Calculations on a native aluminum interstitial (Al_i) in tetragonal ordered In0.5Al0.5N in I-42d (in equilibrium with the phases into which the crystal would decompose) with r²SCAN with HSE06 band edges (remark: further charges may be stable) yield a midgap formation energy of 3.06 eV.